Calculated properties

r2SCAN meta-GGA gives rhombohedral Y₄Ir₂Zn (space group R3̄m) a modulus of elasticity in shear of 29.6 GPa, an elastic modulus (E) of 80.3 GPa, a lateral contraction ratio ν of 0.36, a mass density of 8.30 g/cm³, a bulk modulus −V(∂P/∂V) of 94.1 GPa and a universal elastic anisotropy index of 0.75. DFT (PBEsol) predicts that antiperovskite Mn₃PtN has a 300 K current-weighted mean free path of conduction electrons of 1.4 nm and a magnitude of the current spin polarization of 0.0 %. r²SCAN with HSE06 band edges gives the manganese interstitial in GaAs (remark: further charges may be stable) a zero-phonon energy for hole capture at a centre of charge +1 of 1.05 eV, a peak emission energy Eem for hole capture at charge +1 (if radiative) of 0.55 eV and a free-to-bound emission linewidth at 300 K (hole capture in charge state +1) of 0.38 eV. DFT (PBEsol) predicts that tetragonal LaVO₄ (space group I4₁/amd) (pressure: 1.5 GPa) has a lowest q = 0 optical phonon frequency ν_opt (minus sign if imaginary) of 69.70 cm-1, a ⟨ε∞⟩ of 4.281, a polarization-averaged long-wavelength refractive index of 2.069 and a ne − no of 0.226. r²SCAN+rVV10 predicts that hexagonal Cu₃Sn (space group P6₃/mmc) has a density of states N(E) averaged over approximately EF ± 0.4 eV of 0.247 states/eV per atom. the RPA on the spins' coupling (on r²SCAN+U's orbitals) gives rhombohedral MnZrO₃ (space group R3̄) an energy of antiparallel relative to parallel spins in the random phase approximation of -10 meV per magnetic atom. r2SCAN meta-GGA predicts that hexagonal Be₃N₂ (-1.5% (0001) biaxial strain) has an electron band mass of 0.35 m_0. RPA+ on HSE06's orbitals gives Bᵢ migration in bixbyite Y₂O₃ (3+ charge state) (remark: this method missed its lab check) a migration energy Em for 3D transport of 2.31 eV. HSE06 + SOC predicts that valence-band holes in monoclinic Mg₂ScNbN₄ (space group P2/m) has a thermopower at 900 K for a doping level of 1e+18 cm⁻³ of 694 μV K⁻¹, a thermopower at 900 K for a doping level of 1e+19 cm⁻³ of 524 μV K⁻¹, a thermopower at 900 K for a doping level of 1e+20 cm⁻³ of 332 μV K⁻¹ and a thermopower at 900 K for a doping level of 1e+21 cm⁻³ of 162 μV K⁻¹. HSE06 + SOC gives electrons in CdP4 (space group P21/c) a thermopower at 300 K for a doping level of 1e+18 cm⁻³ of -475 μV K⁻¹, a thermopower at 300 K for a doping level of 1e+19 cm⁻³ of -281 μV K⁻¹, a thermopower at 300 K for a doping level of 1e+20 cm⁻³ of -122 μV K⁻¹ and a thermopower at 300 K for a doping level of 1e+21 cm⁻³ of -33 μV K⁻¹. r2SCAN meta-GGA gives hexagonal AgAuZn₆ (space group P6̄m2) an average atomic basin volume of silver from Bader analysis of 17.8 Å^3, an average atomic basin volume of gold from Bader analysis of 20.9 Å^3 and an average atomic basin volume of zinc from Bader analysis of 13.2 Å^3. HSEsol predicts that monoclinic La₂YTa₂NbO₁₂ (space group C2/c) has a theoretical band gap with SOC of 5.35 eV, a mass density of 7.25 g/cm³ and a decomposition energy ΔEd (compound minus competing phases) of 17 meV per atom. PBEsol+D3(BJ) predicts that Tl substituting for Hg in Mg3HgZn2Te6 (space group P3m1) (1 in 4) (remark: doubtful: it includes the strain energy of another functional's geometry) has an energy of substitution of 0.56 eV. r²SCAN shifted to the HSE06 gap predicts that monoclinic Li₂Ag₃OsO₆ (space group C2/m) has a theoretical absorption threshold measured from the band-gap energy of 0.10 eV, a direct-transition absorption onset at α = 10 × 10⁴ cm⁻¹ of 1.23 eV, a direct absorption coefficient at 589 nm of 35 per μm and a photovoltaic efficiency limit of a 0.5 μm film from direct optical transitions of 29.7 %. HSE06 hybrid DFT predicts that monoclinic PtSiSb (space group P2₁/c) has a theoretical Eg (direct) of 0.67 eV, a theoretical band gap with SOC of 0.38 eV and a theoretical lowest direct energy gap with spin–orbit effects of 0.68 eV. HSE06 hybrid DFT gives Hf4InC2Sb (space group P-6m2) (at 2.5 GPa) (remark: doubtful: the average over energy may be far from the value at the Fermi level itself, and can even change the other way) a density of states N(E) averaged over approximately EF ± 0.2 eV of 0.248 states/eV per atom.